DFT (r2SCAN) run on Cu₃Se₂ (R3m) finished: spectral extent of optical hyperbolicity = 0.00 eV, average imaginary part of the interband relative permittivity (800–2500 nm) = 7.8
DFT (r2SCAN) run on Nb₂MoCo(110) (Fm-3m), 8.8 Å slab finished: N(E) within ~0.2 eV of EF = 0.829 states/eV per atom, DOS spin polarization near EF = 7.20 %, highest spin magnetic moment among all atomic sites = 1.642 μB
DFT (r2SCAN) run on RhSbP (P2₁/c) finished: hole effective mass at 3° from [10−1] = 0.25 mₑ, mh* along b = 0.29 mₑ, hole effective mass at 3° from [101] = 0.65 mₑ
DFT (r2SCAN) run on Nb2CoAs (P21/m) finished: largest spin magnetic moment in an atom-centered sphere = 1.07 μB
MACE-MPA-0 (machine-learned potential) run on PdIn (C2/m) finished: Debye temperature from elastic constants = 246.5 K
DFT (r2SCAN) run on BaMg₂ZnIn (I4mm) finished: In-site Vzz = 4.06 ×10²¹ V/m², indium electric field gradient (EFG) asymmetry parameter = 0.00, abs(CQ) for In = 75.7 MHz, highest zero-field quadrupole resonance frequency of the In nuclei = 12.6 MHz
r2SCAN+rVV10 shifted to the HSE06 gap run on C₅H₆N₂OS (P2₁/c) finished: n(0) = 1.86, high-frequency relative permittivity = 3.47, index of refraction at 589 nm = 1.94, Δn(λ → ∞) = 0.447, Δn at 589 nm = 0.513, Abbe's number = 15
r2SCAN+rVV10 run on K3BiPu2Se6 (C2/m) finished: plutonium 5f occupation number per atom = 5.3, VBM-referenced center of mass of the occupied Pu 5f partial DOS = -0.59 eV, selenium 4p occupation number per atom = 4.7, VBM-referenced center of mass of the occupied Se 4p partial DOS = -2.34 eV
hybrid DFT (HSE06) run on RhI₂Br (C2/m) finished: calculated Eg = 1.78 eV
DFT (LDA) run on Ca₂BiBr (R-3m), uniaxial strain ∥ [0001]: +2% finished: lowest Γ-point phonon frequency excluding acoustic modes (imaginary reported as negative) = 48.05 cm-1
r2SCAN+rVV10 run on ordered Ge₀.₅Sn₀.₅S (Amm2) finished: lowest Γ-point phonon frequency excluding acoustic modes (imaginary reported as negative) = -155.8 cm-1
r2SCAN+rVV10 run on Ca₂SnSe₃ (Immm) finished: single-crystal elastic constant C11 = 93.3 GPa, single-crystal elastic constant C12 = 17.2 GPa, single-crystal elastic constant C13 = 48.2 GPa, single-crystal elastic constant C22 = 129 GPa, single-crystal elastic constant C23 = 17.8 GPa, single-crystal elastic constant C33 = 97.8 GPa
r2SCAN+rVV10 run on La2AgScTe5 (Cmc21) finished: electron effective mass = 0.75 mₑ
r2SCAN+rVV10 with HSE06 band edges run on Zn2SnSe4 (I-4), Sn vacancy, in the growth that favours it most (remark: further charges may be stable) finished: energy of formation for net charge +2 with the electron chemical potential at the VBM = 1.07 eV, energy of formation for net charge +1 with the electron chemical potential at the VBM = 1.66 eV, energy of formation for net charge 0 with the electron chemical potential at the VBM = 2.68 eV, energy of formation for net charge -1 with the electron chemical potential at the VBM = 3.91 eV, energy of formation for net charge -2 with the electron chemical potential at the VBM = 5.32 eV, energy of formation for net charge -3 with the electron chemical potential at the VBM = 7.12 eV
DFT (r2SCAN) run on ζ-dimanganese nitride finished: shear elastic modulus = 86 GPa, Young's modulus E = 205 GPa
r2SCAN+rVV10 run on ZnMnAl4Se8 (P-4) finished: average on-site harmonic force constant for zinc = 93 N/m, average on-site harmonic force constant for manganese = 110 N/m, average on-site harmonic force constant for aluminum = 174 N/m, average on-site harmonic force constant for selenium = 137 N/m
SevenNet-l3i5 (machine-learned potential) run on SrIrO6I (P312) (remark: without LO-TO splitting) finished: highest phonon wavenumber at q = 0 (without LO–TO splitting) = 614 cm-1
r2SCAN shifted to the HSE06 gap run on SrRhTeO₆ (P312) finished: n(0) = 2.14, high-frequency relative permittivity = 4.56, index of refraction at 589 nm = 2.47, Δn(λ → ∞) = 0.296, Δn at 589 nm = 1.353, photon energy at which the direct absorption coefficient reaches 1 μm⁻¹ = 1.82 eV
DFT (r2SCAN) run on K₂Mg₂TeO₆ (C2/m) finished: hydrostatic pressure coefficient of the energy gap = 71.8 meV/GPa, calculated slope of Eg versus the natural logarithm of volume = -5.72 eV, calculated direct-gap volume deformation potential aV = -5.81 eV, bulk modulus under hydrostatic loading = 79.6 GPa
r2SCAN+U run on Ca2Cr2O7 (P-1) (remark: without LO-TO splitting) finished: highest phonon wavenumber at q = 0 (without LO–TO splitting) = 923 cm-1
r2SCAN+rVV10 run on ordered ZnTe₀.₈S₀.₂ (Imm2) (remark: without LO-TO splitting) finished: highest phonon wavenumber at q = 0 (without LO–TO splitting) = 301 cm-1
DFT (r2SCAN) run on YScMn2Si2C (Cm) finished: net spin moment = 0.01 μB per atom
r2SCAN+rVV10 run on cubic TaC(100)/tetragonal InGaSb₂(001) [zincblende (100)] junction finished: smallest cross-interface atomic separation = 2.09 Å, interface dipole = -0.741 eV
DFT (r2SCAN) run on ScIr3 (I4/mmm) finished: imaginary dielectric function ε2 (interband only) at 0.5 eV = 109, imaginary dielectric function ε2 (interband only) at 0.75 eV = 69, imaginary dielectric function ε2 (interband only) at 1 eV = 55, imaginary dielectric function ε2 (interband only) at 1.25 eV = 43, imaginary dielectric function ε2 (interband only) at 1.5 eV = 41, imaginary dielectric function ε2 (interband only) at 2 eV = 29
DFT (r2SCAN) run on MgZn₂N₂ (P-3m1) finished: dE_g/dT due to thermal expansion at 300 K = -0.26 meV/K, band gap shift due to zero-point lattice expansion = -47 meV, implicit (lattice dilation) shift of Eg at 300 K from its static-lattice value = -99 meV
DFT (r2SCAN) run on Cu3AsS4 (Pmn21), at 300 K finished: ω at 50% κph accumulation = 40 cm-1, ω at 90% κph accumulation = 70 cm-1
HSE06 with spin–orbit coupling run on In0.3125Al0.6875As/InAs0.6875P0.3125 on InP(001) finished: conduction band discontinuity ΔEc (positive if higher in InAs₀.₆₈₇₅P₀.₃₁₂₅) = -0.813 eV, valence band discontinuity ΔEv (positive if higher in In₀.₃₁₂₅Al₀.₆₈₇₅As) = -0.265 eV, calculated Eg(In₀.₃₁₂₅Al₀.₆₈₇₅As) = 1.709 eV, calculated Eg(InAs₀.₆₈₇₅P₀.₃₁₂₅) = 0.631 eV
DFT (r2SCAN) run on CaEu₄F₁₀ (Immm), 151Eu Mössbauer spectroscopy finished: mean IS (vs. EuF₃) = -15.0 mm/s
r2SCAN+rVV10 run on Y₄SnSbSe₂ (P2/m) finished: bulk modulus = 69 GPa
DFT (r2SCAN) run on Mn₄IrPt₂Ga (I-4m2) finished: shear elastic modulus = 68 GPa, Young's modulus E = 179 GPa
r2SCAN+U shifted to the HSE06 gap run on Pr₃Mn₂Sb₃O₁₄ (R-3m) (remark: 4f levels left out) finished: calculated absorption onset relative to the band gap = 0.95 eV, photon energy at which the direct absorption coefficient reaches 10 μm⁻¹ = 5.00 eV, direct contribution to the absorption coefficient at 589 nm = 0.00 per μm, ideal solar cell efficiency for a 0.5 μm thick absorber with direct absorption only = 3.6 %
DFT (r2SCAN) run on SrPt₂Zn₃ (P6/mmm) finished: single-crystal elastic constant C11 = 148 GPa, single-crystal elastic constant C12 = 82.0 GPa, single-crystal elastic constant C13 = 80.5 GPa, single-crystal elastic constant C33 = 174 GPa, single-crystal elastic constant C44 = 35.7 GPa